{"formula": "Zr₃Sc₃Ru₂Pd₄", "sg": "I4/mmm, #139", "xc": "DFT (r2SCAN)", "lowest Γ-point phonon frequency excluding acoustic modes (imaginary reported as negative) [1/cm]": 69.17}
{"formula": "Zr₆AlGa₂N₃", "sg": "C2/m, #12", "xc": "DFT (r2SCAN)", "lowest Γ-point phonon frequency excluding acoustic modes (imaginary reported as negative) [1/cm]": 75.35}